Calculated properties

C₁₁H₈CdClN₃S (#2) / r²SCAN+rVV10 / energy spacing of the two uppermost valence bands 0.06 eV
C₁₁H₂₃Cl₂NSi₂Ti (#2) / r²SCAN+rVV10 / energy spacing of the two uppermost valence bands 0.15 eV
Pb4GeTe5 (I4) / r²SCAN+rVV10 / energy spacing of the two uppermost valence bands 0.11 eV
AgBr₄CuLi₂ (#31) / r²SCAN+rVV10 / energy spacing of the two uppermost valence bands 0.00 eV
CsO₆TaW (#74) / r²SCAN / energy spacing of the two uppermost valence bands 0.00 eV
F₆IrKRb₂ (#12) / r²SCAN / energy spacing of the two uppermost valence bands 0.00 eV
HfKNO (#29) / r²SCAN / energy spacing of the two uppermost valence bands 0.02 eV
Bi₂O₁₂S₃ (#14) / r²SCAN / energy spacing of the two uppermost valence bands 0.00 eV
chalcopyrite CuGaS2 (I-42d) / r²SCAN / energy spacing of the two uppermost valence bands 0.06 eV
Bi6ZnO4(AsO4)4 (P1) / r²SCAN / energy spacing of the two uppermost valence bands 0.02 eV
CIN₃Y₂ (#65) / r²SCAN / energy spacing of the two uppermost valence bands 0.48 eV
MgO₅Ti₂ (#4) / r²SCAN / energy spacing of the two uppermost valence bands 0.02 eV
Ra2LaPaO6 (Fm-3m) / r²SCAN / energy spacing of the two uppermost valence bands 0.00 eV
SSr₃Te₂ (#139) / r²SCAN+rVV10 / energy spacing of the two uppermost valence bands 0.00 eV
C₁₄H₁₀Br₂HgN₄S₂ (#15) / r²SCAN+rVV10 / energy spacing of the two uppermost valence bands 0.00 eV
AsCsS₂ (#15) / r²SCAN+rVV10 / energy spacing of the two uppermost valence bands 0.14 eV
(H3O)2HfF6 (C2/c) / r²SCAN+rVV10 / energy spacing of the two uppermost valence bands 0.00 eV
O₃Rh₂ (#61) / r²SCAN / energy spacing of the two uppermost valence bands 0.00 eV
CsCdGaF6 (Imma) / r²SCAN / energy spacing of the two uppermost valence bands 0.44 eV
FrAgGeF6 (P312) / r²SCAN / energy spacing of the two uppermost valence bands 0.00 eV
Na2CeCdO4 (P2/m) / r²SCAN / energy spacing of the two uppermost valence bands 0.00 eV
Cl₈KPb₂Sc (#10) / r²SCAN+rVV10 / energy spacing of the two uppermost valence bands 0.14 eV
In₄Se₇Sn (#7) / r²SCAN+rVV10 / energy spacing of the two uppermost valence bands 0.00 eV
β-AlH₆Na₃ (#225) / r²SCAN / energy spacing of the two uppermost valence bands 1.52 eV
BaN₄Sr₂W (#31) / r²SCAN / energy spacing of the two uppermost valence bands 0.01 eV
Ba2SeICl (P3m1) / r²SCAN+rVV10 / energy spacing of the two uppermost valence bands 0.01 eV
B₂Cs₂Li₂O₁₅P₄ (#2) / r²SCAN / energy spacing of the two uppermost valence bands 0.01 eV
BaBiMg₂Sb (#156) / r²SCAN+rVV10 / energy spacing of the two uppermost valence bands 0.00 eV
KLu(CO3)2 (C2/c) / r²SCAN / energy spacing of the two uppermost valence bands 0.14 eV
Br₈Li₂PbTh (#2) / r²SCAN+rVV10 / energy spacing of the two uppermost valence bands 0.28 eV
K2CeMgS4 (P2/m) / r²SCAN+rVV10 / energy spacing of the two uppermost valence bands 0.05 eV
Ba₂HfTe₅Zn (#36) / r²SCAN+rVV10 / energy spacing of the two uppermost valence bands 0.01 eV